Simulation summary

With r²SCAN, we obtain for orthorhombic ScZr2Bi (Cmcm) a highest Γ-point phonon frequency without LO–TO splitting of 220 cm-1, a frequency of the lowest-lying optical mode of 51 cm-1 and an RMS phonon frequency of 146 cm-1.